First-principles data

Within r²SCAN+rVV10, tetragonal CuInSnSe4 (I-4, tetragonal) is found to have a constant-volume heat capacity at 50 K of 70.0 J/(mol K), a constant-volume heat capacity at 100 K of 123.9 J/(mol K), a constant-volume heat capacity at 200 K of 158.2 J/(mol K), a constant-volume heat capacity at 298 K of 166.6 J/(mol K), a constant-volume heat capacity at 600 K of 172.9 J/(mol K) and a constant-volume heat capacity at 1000 K of 173.6 J/(mol K). orthorhombic NaScCl4 (Pbcn, orthorhombic) was studied in r²SCAN+rVV10, where its constant-volume heat capacity at 50 K equals 46.2 J/(mol K), its constant-volume heat capacity at 100 K equals 93.0 J/(mol K), its constant-volume heat capacity at 200 K equals 129.0 J/(mol K), its constant-volume heat capacity at 298 K equals 139.2 J/(mol K), its constant-volume heat capacity at 600 K equals 147.0 J/(mol K) and its constant-volume heat capacity at 1000 K equals 148.8 J/(mol K). orthorhombic copper germanium telluride (Cu2GeTe3) (Imm2, orthorhombic) was studied in r²SCAN+rVV10, where its constant-volume heat capacity at 50 K equals 61.8 J/(mol K), its constant-volume heat capacity at 100 K equals 109.8 J/(mol K), its constant-volume heat capacity at 200 K equals 137.4 J/(mol K), its constant-volume heat capacity at 298 K equals 144.0 J/(mol K), its constant-volume heat capacity at 600 K equals 148.2 J/(mol K) and its constant-volume heat capacity at 1000 K equals 149.4 J/(mol K). Na6O(SO4)2 (Fm-3m) was studied in r²SCAN, where its constant-volume heat capacity at 50 K equals 58 J/(mol K), its constant-volume heat capacity at 100 K equals 158 J/(mol K), its constant-volume heat capacity at 200 K equals 260 J/(mol K), its constant-volume heat capacity at 298 K equals 311 J/(mol K), its constant-volume heat capacity at 600 K equals 379 J/(mol K) and its constant-volume heat capacity at 1000 K equals 405 J/(mol K). Within r²SCAN, CaMgZnF6 (P-31c) is found to have a constant-volume heat capacity at 50 K of 29.7 J/(mol K), a constant-volume heat capacity at 100 K of 86.4 J/(mol K), a constant-volume heat capacity at 200 K of 160.2 J/(mol K), a constant-volume heat capacity at 298 K of 189.9 J/(mol K), a constant-volume heat capacity at 600 K of 215.1 J/(mol K) and a constant-volume heat capacity at 1000 K of 221.4 J/(mol K). Zn3FeCr8S16 (R3m) was studied in r²SCAN, where its constant-volume heat capacity at 50 K equals 90 J/(mol K), its constant-volume heat capacity at 100 K equals 291 J/(mol K), its constant-volume heat capacity at 200 K equals 529 J/(mol K), its constant-volume heat capacity at 298 K equals 613 J/(mol K), its constant-volume heat capacity at 600 K equals 675 J/(mol K) and its constant-volume heat capacity at 1000 K equals 689 J/(mol K). Within r²SCAN, hexagonal strontium hydroxide chloride (Sr(OH)Cl) (P6_3mc, hexagonal) is found to have a constant-volume heat capacity at 50 K of 22.0 J/(mol K), a constant-volume heat capacity at 100 K of 45.6 J/(mol K), a constant-volume heat capacity at 200 K of 67.6 J/(mol K), a constant-volume heat capacity at 298 K of 77.2 J/(mol K), a constant-volume heat capacity at 600 K of 87.2 J/(mol K) and a constant-volume heat capacity at 1000 K of 90.8 J/(mol K). triclinic lanthanum(III) hypophosphite (La(H2PO2)3) (P-1, triclinic) was studied in r²SCAN, where its constant-volume heat capacity at 50 K equals 48 J/(mol K), its constant-volume heat capacity at 100 K equals 109 J/(mol K), its constant-volume heat capacity at 200 K equals 168 J/(mol K), its constant-volume heat capacity at 298 K equals 208 J/(mol K), its constant-volume heat capacity at 600 K equals 291 J/(mol K) and its constant-volume heat capacity at 1000 K equals 342 J/(mol K).